- Ge5Si11 (Cm), (112) surface, ending in Ge2Si6 over Ge3Si5, from the bulk band edges: r2SCAN meta-GGA surface electron affinity 4.3 eV
- SrCu2S2 (Pnma), (210) surface, ending in Cu over Cu and Sr, from the bulk band edges: HSE06 hybrid DFT surface electron affinity 2.6 eV